DFT results

Co2Cu3Al2 in R3m was studied in PBEsol+DMFT, where its electronic heat capacity coefficient γ equals 62.601 mJ/(mol K²).

L10 FeNi was studied in DFT-r2SCAN, where its vibrational entropy (50 K) equals 2.8 J/(mol K), its vibrational entropy (100 K) equals 13.8 J/(mol K), its vibrational entropy (200 K) equals 37.4 J/(mol K), its vibrational entropy (298 K) equals 54.8 J/(mol K), its vibrational entropy (600 K) equals 88.2 J/(mol K) and its vibrational entropy (1000 K) equals 113.2 J/(mol K).